Simulation summary

Au2O3 (space group #43) | r²SCAN | static permittivity: 9.1